Computed values

r²SCAN+rVV10 run on La3P2 (R-3m) finished: unit-cell volume (hexagonal axes) = 471.6 Å³, number of formula units Z = 3
HSE06 hybrid DFT run on RbCs2Cu3P2 (R-3m) finished: unit cell volume (hexagonal axes) = 694.8 Å³, number of formula units Z = 3
r²SCAN+U run on ZnCoMnO3 (Cc) finished: volume of the unit cell (Z = 4) = 296.4 Å³, volume per atom = 12.35 Å³
r²SCAN+rVV10 run on InSiS3 (P1) finished: unit-cell volume (Z = 2) = 235.4 Å³
AM05 run on MgCd4O5 (R3m) finished: unit-cell volume (hexagonal axes) = 465.7 Å³, number of formula units Z = 3, volume per atom = 15.52 Å³
DFT (PBE) run on B2 ScPt finished: volume of the conventional unit cell = 36.04 Å³, number of atoms in the cell = 2, volume per atom = 18.02 Å³
vdW-DF3-opt2 run on ordered Mg0.25Zn0.75S (P-43m) finished: unit-cell volume = 162.5 Å³, number of atoms in the cell = 8, volume per atom = 20.32 Å³
r2SCAN meta-GGA run on BaIr(PO4)2 (C2/m) finished: unit cell volume = 327.6 Å³, number of atoms in the cell = 24